Simulation summary

[MACE-MPA-0 (machine-learned potential)] monoclinic BiO₂S₄Sb₃ (space group Cm, #8): unit cell volume (20 atoms) = 457.1 Å³
[DFT-LDA] tetragonal AuC₂Na (space group P4/mmm, #123): unit cell volume = 67.36 Å³, number of atoms in the cell = 4, volume per atom = 16.84 Å³
[r²SCAN+rVV10] orthorhombic Ru₂Si₂Y (space group Fmmm, #69): unit cell volume (20 atoms) = 328.3 Å³
[r²SCAN+D3(BJ)] 1T-Te₂Ti (space group P3̄m1, #164): unit cell volume (Z = 1) = 80.94 Å³
[r2SCAN meta-GGA] orthorhombic Lu₂O₅Ti (space group Cmcm, #63): unit cell volume = 443.6 Å³, number of formula units Z = 4, volume per atom = 13.86 Å³
[DFT (PBE)] orthorhombic INi₂P (space group Pmn2₁, #31): unit cell volume = 149.2 Å³, number of atoms in the cell = 8
[PET-OMat-S (machine-learned potential)] orthorhombic MoO₈V₂ (space group Cmm2, #35): unit cell volume (Z = 2) = 306.5 Å³
[DFT (PBEsol)] rhombohedral ErKO₂ (space group R3̄m, #166): unit cell volume (hexagonal axes) = 186.4 Å³, number of formula units Z = 3
[DFT (PBEsol)] trigonal BIn₃N₃P (space group P3m1, #156): unit cell volume = 116.8 Å³, number of atoms in the cell = 8, volume per atom = 14.60 Å³
[DFT (PBEsol)] Ga4Al4P5As3 (space group P3m1): unit cell volume = 339.3 Å³, number of atoms in the cell = 16
[HSE06 hybrid DFT] tetragonal AlAuTe₄Zn₂ (space group I4̄2m, #121): unit cell volume = 472.0 Å³, number of atoms in the cell = 16
[DFT (PBEsol)] Sc6IrTeSe (space group P-62c): unit cell volume (Z = 2) = 368.0 Å³, volume per atom = 20.45 Å³
[GFN1-xTB (tight binding)] trigonal Ag₃Br₂I (space group P3̄m1, #164): unit cell volume (Z = 1) = 158.5 Å³
[r²SCAN+U] orthorhombic BiCoO₃ (space group Pnma, #62): unit cell volume (Z = 4) = 235.8 Å³
[DFT (PBEsol)] MnTi2O4 (space group Fd-3m): unit cell volume = 606.2 Å³, number of atoms in the cell = 56, volume per atom = 10.83 Å³
[r²SCAN+D3(BJ)] monoclinic Al₈S₂Se₃Te₃ (space group Pm, #6): unit cell volume = 422.6 Å³, number of formula units Z = 1
[GFN1-xTB (tight binding)] trigonal Al₂GaP₃ (space group P3m1, #156): unit cell volume = 130.6 Å³, number of formula units Z = 1, volume per atom = 21.77 Å³
[TM] HfSnO4 (space group Cmmm): unit cell volume = 149.1 Å³, number of formula units Z = 2
[MACE-MPA-0 (machine-learned potential)] rhombohedral Co₃FeMnSc (space group R3m, #160): unit cell volume (hexagonal axes) = 238.5 Å³, number of formula units Z = 3
[PET-OMAD-S+D3(BJ) (machine-learned potential)] tetradymite-type Sb₂SeTe₂: unit cell volume (hexagonal axes, 15 atoms) = 420.0 Å³
[DFT-LDA] rhombohedral GeSi₆Sn (space group R3m, #160): unit cell volume (hexagonal axes) = 515.7 Å³, number of formula units Z = 3, volume per atom = 21.49 Å³
[r²SCAN+rVV10] CaLaNi2Si4 (space group Amm2): unit cell volume (16 atoms) = 275.9 Å³
[r2SCAN meta-GGA] Ca2Pd6As3 (space group P-62m): unit cell volume (Z = 1) = 203.5 Å³, volume per atom = 18.50 Å³
[DFT (PBEsol)] Hg3Mg4Se7 (space group R3): unit cell volume (hexagonal axes) = 1144 Å³, number of atoms in the cell = 42